Computed values

Within the RPA on formation and cohesion (on r2SCAN's orbitals), orthorhombic BaSiO₃ (barium metasilicate) (space group #19) is found to have a cohesive energy by the RPA of 5.99 eV per atom and a formation energy by the RPA of -3.27 eV per atom. Measurements on it find a formation enthalpy of -1597 kJ/mol (298 K).
orthorhombic WNiSi (space group #62) was studied in r²SCAN, where its mean interband ε2 from 800 to 2500 nm equals 38.
Within r²SCAN, hexagonal Al₅C₃N (space group #194) (for T = 300 K) is found to have a lattice thermal conductivity of 17 W/(m K), an isotopically pure lattice thermal conductivity of 17 W/(m K), a lattice thermal conductivity in 100 nm grains of 11 W/(m K), a lattice thermal diffusivity of 6.8 mm²/s, an isochoric heat capacity of 2.43 MJ/(m³ K) and a heat capacity weighted anharmonic linewidth percent of frequency of 2.7.
monoclinic YFeF₅ (space group #15) was studied in r2SCAN+U, where its highest mode slope equals 8.6 cm-1/GPa, its highest mode Gruneisen parameter equals 1.45, its least Gruneisen parameter of modes from 50 cm-1 equals -17.5 and its bulk modulus equals 92 GPa.
Within r²SCAN, Zr4AlSn (space group I422) is found to have a resistivity times mean free path along worst axis of 18.3 ×10⁻¹⁶ Ω m².
Silicon dissolved at low concentration in orthorhombic NiBi (nickel bismuthide) (space group #63) was studied in r²SCAN (remark: it replaces Bi; with a chemical potential of 0.0 eV for the replaced atom), where its heat of solution from its element equals -0.36 eV.
Within r²SCAN, tetragonal Mn₂CuGa₄ (space group #139) is found to have an elastic constant (C11) of 101 GPa, an elastic constant (C12) of 96.3 GPa, an elastic constant (C13) of 77.1 GPa, an elastic constant (C33) of 134 GPa, an elastic constant (C44) of 66.2 GPa and an elastic constant (C66) of 75.9 GPa.
Within r²SCAN, orthorhombic La₆Au₅Zn (space group #71) is found to have a field gradient Vzz (Zn) of -1.07 ×10²¹ V/m², a field gradient's asymmetry (Zn) of 0.57, a quadrupole coupling size (Zn) of 3.16 MHz and a highest NQR line (Zn) of 0.899 MHz.